InNbSe2Te2 [P-6m2] by rev-vdW-DF2 => unit-cell volume (6 atoms) 153.1 Å³
NbNiSi [P4/nmm] by SevenNet-0 (machine-learned potential) => cell volume V (Z = 2) 93.70 Å³
B1 ScAs by PBE => unit cell volume (Z = 4) 165.4 Å³
GaAl3PAs3 [Cm] by PET-OMat-S (machine-learned potential) => unit cell volume 366.1 Å³, number of formula units Z 2, volume per atom 22.88 Å³
Nb2W3C2N3 [P-6m2] by PBE => unit cell volume (Z = 1) 107.3 Å³
CaNiN [P4/mmm] by r2SCAN => cell volume (3 atoms) 44.67 Å³
Rb3K8Ca2H7 [I4/mmm] by r2SCAN => unit cell volume 1656 Å³, number of formula units Z 2
In6AlGaSe8 [Amm2] by MACE-MPA-0 (machine-learned potential) => cell volume V 941.7 Å³, number of atoms in the cell 32, volume per atom 29.43 Å³
GaAl3Sb4 [P-4m2] by PET-OMat-S (machine-learned potential) => unit cell volume 241.5 Å³, number of atoms in the cell 8, volume per atom 30.18 Å³
Ca6MgZn [I4/mmm] by r2SCAN => volume of the conventional unit cell (16 atoms) 565.9 Å³
Co5CuAl6 [Cmmm] by EAM (force field) => conventional cell volume 315.7 Å³, number of atoms in the cell 24
Au3Sn4 [R-3m] by optB88-vdW => cell volume (hexagonal axes, Z = 3) 527.9 Å³, volume per atom 25.14 Å³